First-principles data

crystal; space group; system; measured; theory; calculated direct band gap [eV]
B1 calcium sulphide; -; ε_[001] = -2%, uniaxial; unstrained CaS (Fm-3m): smallest direct gap 5.3 eV; PBEsol+D3; 3.059
zinc blende ZnS; -; -2.4% axial strain along [111] at fixed cross-section; unstrained ZnS (zincblende, F-43m): band gap 3.7 eV (300 K); GW (G₀W₀@PBEsol); 3.383
zinc-blende InP; F-43m; +1.5% biaxial strain in the (111) plane; unstrained InP (cubic (-43m), F-43m): band gap 1.35 eV; GW (G₀W₀@PBE); 0.919
GaAlNAs; P3m1; (11-20) surface, t_film = 5.3 Å; -; PBEsol+D3; 0.823